Computed values

Task: estimate the r2SCAN+rVV10 result for TlHgBrF₂ in P2₁/m.
Answer: electron effective mass at 6° from the c axis 0.42 m_e, electron mass in a direction 6° away from the perpendicular to the b–c plane 0.66 m_e and effective electron mass in the b direction 0.78 m_e

Q: What does r2SCAN+rVV10 give for C6H5N3O4 in P-1?
A: The effective electron mass at 25° to the [11̄1] direction is 9.1 m_e, the effective electron mass at 14° to the [101̄] direction is 15 m_e and the electron effective mass m_e* (8° off the b-axis) is 21 m_e.

Task: estimate the r2SCAN result for Np2H2SeS in P-3m1.
Answer: m_e* (∥ ab) 0.42 m_e and effective mass of electrons along the crystallographic c axis 0.39 m_e

Task: estimate the r2SCAN+rVV10 result for RbKSnCl₄ in I4mm.
Answer: m_e* (∥ ab) 0.25 m_e and effective mass of electrons along the crystallographic c axis 9.0 m_e